First-principles data

crystal, space group, case, functional, remark, top zone-centre optical mode [cm-1]
Be₂CuAlTe₄, I4̄2m, at 4.5 gigapascals, vdW-DF2, without LO-TO splitting, 463
Cu₂HgSiTe₂Se₂, C2, -, r²SCAN+rVV10, without LO-TO splitting, 390
Mn2Ge, P63/mmc, -, r2SCAN meta-GGA, without LO-TO splitting, 270
Ag₇Zr₆F₃₁, R3̄, -, r2SCAN meta-GGA, has imaginary modes; without LO-TO splitting, 577
CrB₂O₆, Ibam, -, r2SCAN meta-GGA, has imaginary modes; without LO-TO splitting, 1217
Ag3SbSe4, Pmn21, -, r²SCAN+rVV10, without LO-TO splitting, 244
LuAM (Lu₄Al₂O₉), -, -, r²SCAN0, without LO-TO splitting, 934
ordered Mg₀.₂₅Hg₀.₇₅Te, Pmn2₁, -, r²SCAN+rVV10, without LO-TO splitting, 252
InAlB₂As₄, I4̄2m, -, MACE-MPA-0 (machine-learned potential), without LO-TO splitting, 390
BaSrDy₄O₈, Pmc2₁, -, PBE0, without LO-TO splitting, 623
K₃In₂Br₅, I4/mmm, sheared by +3.38% between the [110] and [001] axes, PET-OMat-S (machine-learned potential), without LO-TO splitting, 127
Mg₄As₂O, I4/mmm, -, r2SCAN meta-GGA, without LO-TO splitting, 517
NaBiTe₂, R3̄m, -, GAM, without LO-TO splitting, 129
VRhTe, F4̄3m, -, SOGGA, without LO-TO splitting, 191
Mn₂AlB₂ MAB phase, Cmmm, +1% strain applied along the [100] axis, r2SCAN meta-GGA, without LO-TO splitting, 910
H₂HgF₄, C2/m, -, optB88-vdW, without LO-TO splitting, 2012
ZrHf₂S₂Se₄, C2, -, rVV10, without LO-TO splitting, 290
ZrNi₆Al, P4/mmm, at 8 gigapascals, DFT (PBEsol), without LO-TO splitting, 361
Ba₂CdSeO₆, Fm3̄m, -, HSE06 hybrid DFT, without LO-TO splitting, 730
Pt₃Au₂Cu, P3̄m1, "-1.5% [11̄00] uniaxial strain, lateral dimensions fixed", SevenNet-l3i5 (machine-learned potential), without LO-TO splitting, 230
VWPt₂, Cmmm, -, SevenNet-0 (machine-learned potential), without LO-TO splitting, 156
SrBiO₃, R3, -, r2SCAN meta-GGA, without LO-TO splitting, 576
Ti₆CO₂, P3̄1m, -, DFT (PBEsol), without LO-TO splitting, 649
ordered Ga₀.₂Al₀.₈N, Immm, at 6 gigapascals, DFT (PBEsol), without LO-TO splitting, 789